m-LaNbO4, holes in the valence band
functional: r2SCAN + SOC
600 K Seebeck coefficient when doped to 1e+18 carriers per cubic centimeter: 773 μV/K
600 K Seebeck coefficient when doped to 1e+19 carriers per cubic centimeter: 575 μV/K
600 K Seebeck coefficient when doped to 1e+20 carriers per cubic centimeter: 377 μV/K
600 K Seebeck coefficient when doped to 1e+21 carriers per cubic centimeter: 187 μV/K

monoclinic Ge1 O5 Y2 (space group C2/c), electron carriers
functional: HSE06 + SOC
600 K Seebeck coefficient when doped to 1e+18 carriers per cubic centimeter: -484 μV/K
600 K Seebeck coefficient when doped to 1e+19 carriers per cubic centimeter: -289 μV/K
600 K Seebeck coefficient when doped to 1e+20 carriers per cubic centimeter: -118 μV/K

monoclinic B2 H11 Li1 N2 (space group P21/c), electron carriers
functional: HSE06 + SOC
600 K Seebeck coefficient when doped to 1e+18 carriers per cubic centimeter: -707 μV/K
600 K Seebeck coefficient when doped to 1e+19 carriers per cubic centimeter: -509 μV/K
600 K Seebeck coefficient when doped to 1e+20 carriers per cubic centimeter: -313 μV/K
600 K Seebeck coefficient when doped to 1e+21 carriers per cubic centimeter: -128 μV/K

rhombohedral calcium silver fluoride (CaAg6F8) (space group R-3), holes in the valence band
functional: r2SCAN + SOC
remark: The undoped crystal's own electrons and holes change the coefficient by 10 μV/K or more up to 10¹⁸ per cm³ at 600 K and up to 10¹⁹ at 900 K, and the second set's often at heavier doping and lower temperature too. Those values, of which some even have their sign reversed, hang on the gap, and on giving electrons and holes the same relaxation time. r2SCAN usually makes a gap too narrow. HSE06 gives these bands a gap of 2.36 eV; The holes are so heavy that they may hop rather than move in bands, which the calculation assumes
600 K Seebeck coefficient when doped to 1e+18 carriers per cubic centimeter: 809 μV/K
600 K Seebeck coefficient when doped to 1e+19 carriers per cubic centimeter: 641 μV/K
600 K Seebeck coefficient when doped to 1e+20 carriers per cubic centimeter: 443 μV/K
600 K Seebeck coefficient when doped to 1e+21 carriers per cubic centimeter: 244 μV/K